First-principles data

Compound & Symmetry & Theory & Remark & Negative of the reaction energy for O$_{2}$ uptake [eV per molecule] \\
\hline
GaKSe$_{2}$ & I$\bar{4}$m2, #119 & r2SCAN+rVV10 & the crystal is unstable & 4.69 \\